* melt-quenched amorphous silicon strontium aluminum boron oxide (Si0.56Sr0.23Al0.15B0.06O1.665): r2SCAN (remark: a learned potential made the glass) zero-frequency dielectric constant 6.728
* amorphous Ta75Ti14Hf11 oxide: r2SCAN (remark: a learned potential made the glass) zero-frequency dielectric constant 20.8
* amorphous Si74Al18Y8 oxide: r2SCAN (remark: a learned potential made the glass) zero-frequency dielectric constant 5.135
* melt-quenched amorphous zinc tungsten gallium oxide (Zn0.66W0.2Ga0.14O1.47): r2SCAN (remark: a learned potential made the glass) zero-frequency dielectric constant 13.2
* melt-quenched amorphous IGTO (Sn:Ga:In = 66:18:16): r2SCAN (remark: a learned potential made the glass) zero-frequency dielectric constant 14.717
* melt-quenched amorphous silicon magnesium boron oxide (Si0.69Mg0.19B0.12O1.75): r2SCAN (remark: a learned potential made the glass) zero-frequency dielectric constant 4.696
* amorphous Hf59La30Ba11 oxide: r2SCAN (remark: a learned potential made the glass) zero-frequency dielectric constant 21.862
* melt-quenched amorphous IGTO (Ga:In:Sn = 45:40:15): r2SCAN (remark: a learned potential made the glass) zero-frequency dielectric constant 13.860